mBEEF run on Pt3Au2 intermetallic (P-3m1, trigonal) finished: N(E) within ~0.2 eV of EF = 0.861 states/eV per atom
GGA-PBEsol run on Ca2CuNiIn4 intermetallic (Amm2, orthorhombic) finished: N(E) within ~0.2 eV of EF = 0.400 states/eV per atom, polycrystalline shear modulus in the Voigt-Reuss-Hill approximation = 35.83 GPa, polycrystalline Young's modulus (Hill) = 90.29 GPa, ν (Hill average) = 0.260, longitudinal sound speed in the polycrystalline material = 4.120 km/s, vt (polycrystal) = 2.346 km/s
LDA (VWN) run on GdSc2ZnN (P4/mmm), at 10 GPa finished: N(E) within ~0.2 eV of EF = 0.747 states/eV per atom, electron spin polarization in an energy window around EF = -19.55 %, max. atomic spin moment ms = 6.966 μB
r²SCAN run on WRh4 intermetallic (I4/mmm, tetragonal) finished: N(E) within ~0.2 eV of EF = 1.041 states/eV per atom
v2-sregTM run on Fe5RuPd4 intermetallic (Cmmm, orthorhombic), -3% isotropic strain within the (100) plane finished: N(E) within ~0.2 eV of EF = 0.854 states/eV per atom, electron spin polarization in an energy window around EF = -20.88 %, max. atomic spin moment ms = 2.927 μB
r²SCAN run on tin antimonide SnSb3 (I4/mmm, tetragonal) finished: N(E) within ~0.2 eV of EF = 0.454 states/eV per atom, energy relative to the R-3m phase = 34.68 meV/atom
SCAN run on Y2Ta2GeSi (P4mm, tetragonal) finished: N(E) within ~0.2 eV of EF = 0.951 states/eV per atom
r²SCAN run on TaNi7 (Fm-3m), +3% uniaxial strain along [110] finished: N(E) within ~0.2 eV of EF = 0.842 states/eV per atom, electron spin polarization in an energy window around EF = -76.49 %, max. atomic spin moment ms = 0.985 μB
WC run on RhGa2 intermetallic (Fm-3m, cubic), constrained to the RhSn2 lattice finished: N(E) within ~0.2 eV of EF = 0.679 states/eV per atom, average band velocity magnitude at EF = 6.205 10⁵ m/s
HSE03 run on Pt6NiBi (P4/mmm) (remark: doubtful: the run may have ended in a false, metastable or unconverged electronic or spin state) finished: N(E) within ~0.2 eV of EF = 0.556 states/eV per atom, electron spin polarization in an energy window around EF = -6.97 %, max. atomic spin moment ms = 1.054 μB
r2SCAN+D3(BJ)-ATM+SOC run on ScPt2In intermetallic (I-4m2, tetragonal) finished: N(E) within ~0.2 eV of EF = 0.324 states/eV per atom, average band velocity magnitude at EF = 6.461 10⁵ m/s
GGA-PBEsol run on vanadium copper germanide VCu2Ge (I4/mmm, tetragonal), uniaxial [110] strain of -1% finished: N(E) within ~0.2 eV of EF = 0.854 states/eV per atom, average band velocity magnitude at EF = 3.246 10⁵ m/s, strain energy = 1.136 meV/atom, longitudinal stress in uniaxial tension (+) or compression (−) = -2.739 GPa